Compound & Symmetry & Theory & Result & expt. \\
\hline
W2Ir3Co3 & P-6m2 & PBEsol+DMFT & γ$_{el}$ 25.224 mJ/(mol K²) & - \\
Zr$_3$YN$_4$ & C2/m, no. 12 & r2SCAN, quasi-harmonic to first order, at constant pressure, with the electrons' part, if any & C$_P$ (r²SCAN, T = 300 K) 164.0 J/(mol K) & - \\
InAlPAs & P3m1 & r²SCAN & lowest optical phonon frequency at Γ (imaginary shown as negative) 64.70 1/cm; isotropically averaged linear thermal expansion coefficient (TEC) at 300 K 4.372 ppm/°C; basal-plane linear expansion coefficient α$_⊥$ at 300 K 4.396 ppm/°C; linear thermal expansion coefficient parallel to the c axis at 300 K 4.324 ppm/°C; heat-capacity-weighted average of the mode Grüneisen parameters at 300 K 0.620; Cp (300 K) 89.20 J/(mol K) & - \\
Bi$_2$Se$_3$ & P-3m1, no. 164 & r2SCAN+rVV10 & vib. entropy (50 K) 42.5 J/(mol K); vib. entropy (100 K) 101.5 J/(mol K); vib. entropy (200 K) 179.0 J/(mol K); vib. entropy (298 K) 227.0 J/(mol K); vib. entropy (600 K) 313.0 J/(mol K); vib. entropy (1000 K) 376.5 J/(mol K) & Bi2Se3 (R-3m): standard entropy = 240 J/(mol K) (298 K) \\